DFT results

| compound | symmetry | system | observed | functional | remark | result |
|---|---|---|---|---|---|---|
| rhombohedral ZnRu4Hf3 | R-3m | - | - | HISS | - | computed band-gap energy 0.00 eV |
| tetragonal Pd6NbTi | P4/mmm | - | - | DFT-r2SCAN | - | volumetric mass density 10.7 g/cc |
| orthorhombic ordered Hg0.5Cd0.5Te | Pmn21 | - | - | r2SCAN+rVV10 | - | electron effective mass m* 0.04 m0 |
| orthorhombic AlVHf | Imma | - | - | DFT-r2SCAN | - | formation enthalpy -0.34 eV atom⁻¹ |
| triclinic SnCu2KF8 | P-1 | - | - | DFT-r2SCAN | - | net magnetization 0.065 T; electron spin polarisation at ε_F -100 % |
| monoclinic CaSr5Se6 | C2/m | - | - | r2SCAN+rVV10 | - | B/G 1.51; longitudinal sound velocity v_L 4.50 km s⁻¹; transverse wave speed c_T 2.67 km s⁻¹; mean sound velocity v_m 2.95 km s⁻¹; T_D 284 K; κ_min 0.57 W m-1 K-1 |
| Y2Ru2Si2B | C2/m | - | - | DFT-r2SCAN | - | elastic shear modulus 71.7 GPa; modulus of elasticity 181 GPa; Poisson's ratio 0.26; volumetric mass density 6.16 g/cc; bulk modulus B 128 GPa; universal elastic anisotropy (A_U) 0.57 |
| tetragonal Al2Pt2Y | I4/mmm | - | - | DFT-r2SCAN | - | unscreened intraband plasma energy 6.27 eV; smallest eigenvalue of the unscreened plasma frequency tensor 5.17 eV; first (lowest) plasmon energy 16.19 eV; localized surface plasmon resonance quality factor −ε_1/ε_2 at 633 nm 1.1; solar absorptance of an opaque sample 30 %; visible transmittance T_vis at a film thickness of 10 nm 41 % |
| rhombohedral CrCu3Te3S | R3m | - | - | DFT-r2SCAN | - | largest local spin moment inside an integration sphere 2.20 μ_B |
| orthorhombic Sn2ZnNa2S6 | Fdd2 | cell and ions relaxed in r2SCAN+rVV10 | band gap 2.71 eV (orthorhombic) | B3LYP | - | computed band-gap energy 3.10 eV |
| monoclinic FeSr2N2 | C2/m | - | - | DFT-r2SCAN | - | bulk modulus B 60 GPa |
| Zr3CdO | Cmcm | spin-orbit: if heavy | - | DFT-r2SCAN | - | α²F-weighted log-average phonon energy from r2SCAN, including any correction for SOC 16.9 meV; r2SCAN London penetration depth λ_L in the clean limit, including any SOC correction 73 nm; clean-limit coherence length (r2SCAN, with any SOC correction) 842 nm; product λ⟨ω²⟩ of EPC constant and mean square phonon frequency in r2SCAN, with any SOC correction 209 meV² |
| TlReO4 | I41/a | - | - | DFT-r2SCAN | - | elastic shear modulus 8 GPa; modulus of elasticity 22 GPa |
| orthorhombic IrMn5 (001) surface | Cmmm | terminated by 3 Mn, with Mn2Ir beneath and, on the other side, Mn2Ir-terminated, with 3 Mn beneath | - | DFT-r2SCAN | - | averaged surface energy E_surf 2.06 J m⁻²; average tensile surface stress (τ_11 + τ_22)/2 0.1 N/m |
| tetragonal Ni2Nb2GeSi | P4mm | - | - | DFT-r2SCAN | - | ρλ product along [001] 6.900 10⁻¹⁶ Ω m² |
| monoclinic UPb3Na2Se6 | C2/m | - | - | r2SCAN+rVV10 | - | cohesive energy 3.90 eV atom⁻¹; volumetric mass density 6.94 g/cc; formation energy with SOC -1.031 eV atom⁻¹ |
| cubic AlTa3 (210) surface | Pm-3n | - | - | r2SCAN+rVV10 | - | workfunction 4.38 eV |
| monoclinic C7H13NO4 | Pc | - | - | r2SCAN+rVV10 | - | nearest-neighbour H–O distance 0.97 Å; nearest-neighbour H–N distance 1.02 Å; nearest-neighbour C–H distance 1.09 Å; nearest-neighbour C–O distance 1.24 Å |
| orthorhombic LaI3 (lanthanum iodide) | Cmcm | - | density 5.63 g/cm³ | r2SCAN+rVV10 | - | elastic shear modulus 11.9 GPa; modulus of elasticity 30.0 GPa; Poisson's ratio 0.26; volumetric mass density 5.52 g/cc; bulk modulus B 18.2 GPa; universal elastic anisotropy (A_U) 1.3 |
| rhombohedral Zn3CaSe4 | R3m | - | - | DFT-HSE06 | - | volumetric mass density 4.442 g/cc; nearest-neighbor distance averaged over all atoms 2.502 Å; unit-cell parameter a 4.134 Å; c 41.83 Å; mean distance between the calcium site and the 4 closest atoms 2.764 Å |
| Ca3RhIn | Fmmm | - | - | DFT-r2SCAN | - | Rh 4d electron count per atom (filled states) 9.0; band center ε_4d − E_F of occupied Rh states -1.75 eV; In 5s electron count per atom (filled states) 1.5; band center ε_5s − E_F of occupied In states -5.34 eV; In 5p electron count per atom (filled states) 3.0; band center ε_5p − E_F of occupied In states -1.50 eV |
| Li2Pt(IO3)6 | P3 | S on O's site, site 3d at 0.53 0.39 0.32, in equilibrium with the phases into which the crystal would decompose | - | r2SCAN with HSE06 band edges | further charges may be stable | defect formation enthalpy with the Fermi energy at midgap 8.04 eV |
| monoclinic BaLaB2O6 | C2/c | - | - | DFT-r2SCAN | - | magnetic moment 0.10 μB per atom |
| β-cadmium diphosphide (101) surface | - | terminated by Cd (out of CdP), with P (out of CdP) and P beneath, from the bulk band edges | - | DFT-r2SCAN | - | surface IP 5.11 eV |
| Co2Rh7 | P-31m | - | - | DFT-r2SCAN | - | Co 3d electron count per atom (filled states) 7.6; band center ε_3d − E_F of occupied Co states -2.90 eV; Rh 4d electron count per atom (filled states) 8.2; band center ε_4d − E_F of occupied Rh states -3.03 eV |
| α-silicon nitride | - | B-on-Si substitution (BSi), Wyck. 6c, x/a = 0.09, y/b = 0.83, z/c = 0.29 | - | r2SCAN with HSE06 band edges | - | zero-phonon line energy E_ZPL for capture of an electron by the defect with charge 0 4.87 eV; reorganization energy for electron capture by the q = 0 defect 0.77 eV; average phonon energy ⟨ħω⟩ for electron trapping at a defect of charge 0 95 meV; Huang–Rhys factor (lower bound) for electron capture in the 0 charge state 8.1; classical CC-diagram barrier to nonradiative electron trapping by a defect of charge 0 5.44 eV; luminescence peak if a centre of charge 0 captures an electron radiatively 4.10 eV |
| MgIrGa3 | P21/m | - | - | DFT-r2SCAN | - | CIELAB lightness L* 80; redness (a*) 0.00; CIELAB b* 1; C* (CIELAB color) 2 |
| monoclinic CsTaP2O8 | C2/m | - | - | DFT-r2SCAN | - | high-frequency dielectric constant 2.79; ionic part of the relative permittivity 5.83; refractive index 1.67; birefringence 0.088; below-bandgap Fresnel reflectance 0.063; electronic part of the polarisability (α_el) 18.1 Å³ per formula unit |
| rhombohedral Y4As3 | R-3m | - | - | r2SCAN+rVV10 | - | nearest-neighbour Y–As distance 2.83 Å |
| Pd3AgSb8 | R-3 | - | - | DFT-r2SCAN | - | interband ε_2 at 3 eV 17; interband ε_2 at 5 eV 4.5 |
| Pm-3m YPt3(100) on Pnma SrH2(011) | - | - | - | r2SCAN+rVV10 | this method failed a lab check: work of separation | work of separation per unit area 2.45 J m⁻² |
| orthorhombic Cd2HgS3 | Cmc21 | S-on-Cd antisite defect (SCd), at the allowed chemical potentials that minimize its formation energy | - | r2SCAN+rVV10 with HSE06 band edges | further charges may be stable | defect formation enthalpy with the Fermi energy at midgap 1.79 eV |